Simulation summary

crystal  space group  theory  remark  total magnetic moment per formula unit [μB]
PO$_{2}$F  #33  HSE06  -  0.00
NaMoAl2F6  Fm-3m  r2SCAN+rVV10  another spin order may be lower  3.0
Co2PtPdNi4  Pmmm  r2SCAN  another spin order may be lower  7.76
anti-Ruddlesden–Popper Ca$_{4}$As$_{2}$O  -  r2SCAN+rVV10  -  0.00
Sr$_{3}$EuSi$_{8}$  #155  HSE06  another spin order may be lower  7.00
LaPt$_{2}$As$_{2}$  #129  r2SCAN  -  0.00
BaCrTeO6  C2  r2SCAN  -  0.00
AuRe$_{3}$Se$_{4}$  #2  r2SCAN+rVV10  -  0.00
Y2Co3Ru  R-3m  r2SCAN  -  4.42
CsLaCuCl$_{6}$  #5  r2SCAN+rVV10  -  0.00
K$_{2}$Ca$_{3}$Si$_{3}$O$_{10}$  #15  r2SCAN  -  0.00
BaRhWO$_{6}$  #149  optPBE-vdW  another spin order may be lower  0.99